Calculated properties

| compound | space group | case | method | remark | energy of formation [eV per atom] | measured |
|---|---|---|---|---|---|---|
| Nb$_{6}$RuPt | Pm$\bar{3}$, cubic | - | r²SCAN | - | -0.4 | - |
| SrCr$_{0.5}$Mo$_{0.5}$O$_{4}$ | I4$_{1}$/a, tetragonal | random-alloy phase | r²SCAN | - | -2.7 | - |
| Co$_{3}$Ag$_{3}$Sn$_{2}$ | P$\bar{4}$m2, tetragonal | - | GGA-PBEsol | - | 0.2 | - |
| Y$_{2}$FeAl$_{3}$ | R$\bar{3}$m, rhombohedral | - | r²SCAN | - | -0.4 | - |
| Ga$_{7}$P$_{3}$Bi$_{2}$Sb$_{2}$ | R3m, rhombohedral | - | PET-OMat-S (machine-learned potential) | - | -0.1 | - |
| NbWSi$_{2}$C$_{4}$ | P3m1, trigonal | - | RPA@r2SCAN | - | 0.1 | - |
| TaMo$_{3}$CN | Imm2, orthorhombic | - | GGA-PBEsol | - | -0.4 | - |
| YScGa3 | Cmcm | - | r²SCAN | - | -0.7 | - |
| Tb$_{4}$Fe$_{2}$O$_{9}$ | P2$_{1}$/c, monoclinic | - | r²SCAN | - | -3.1 | - |
| Sr$_{2}$P$_{7}$Br | P2$_{1}$/m, monoclinic | - | r²SCAN | - | -0.9 | - |
| La8P2Te4SeS | C2/m | - | r2SCAN+SOC | doubtful: it includes the strain energy of another functional's geometry | -2.0 | - |
| La$_{3}$Pt$_{2}$CuIn$_{3}$ | P$\bar{6}$2m, hexagonal | - | AM05 | doubtful: it includes the strain energy of another functional's geometry | -0.8 | - |
| Fr$_{2}$NiFeO$_{4}$ | P2$_{1}$/m, monoclinic | - | r2SCAN+U | - | -1.4 | - |
| CaLa2ZrSe6 | Pnnm | - | r2SCAN+rVV10 | - | -2.1 | - |
| Hf3Ta2Co2 | C2/m | - | BEEF-vdW | doubtful: it includes the strain energy of another functional's geometry | -0.1 | - |
| Hf3Ge1.5Si0.5 | P4/mbm | random alloy | r²SCAN | - | -0.8 | - |
| Mg$_{2}$Hg$_{2}$Te$_{3}$Se | Pm, monoclinic | - | GGA-PBEsol | - | -0.5 | - |
| AgCuF3 | P63/mmc | - | r²SCAN | - | -1.5 | - |
| NbFeB | P$\bar{6}$2m, hexagonal | - | r²SCAN | - | -0.5 | - |
| ZnSnP$_{0.75}$Sb$_{1.25}$ | I$\bar{4}$2d, tetragonal | random-alloy phase | r2SCAN+rVV10 | - | -0.1 | - |
| KCuC2 | P4/mmm | - | LDA | doubtful: it includes the strain energy of another functional's geometry | 0.5 | - |
| Sr$_{3}$TiSiO$_{7}$ | I4mm, tetragonal | - | LDA | doubtful: it includes the strain energy of another functional's geometry | -3.4 | - |
| Ta2C | Fd-3m | - | HSE | doubtful: it includes the strain energy of another functional's geometry | -0.6 | Ta2C (hexagonal, P-3m1): formation enthalpy -213.4 kJ/mol (298 K) |
| KGaSnSe$_{4}$ | I222, orthorhombic | - | GGA-PBE | - | -0.7 | - |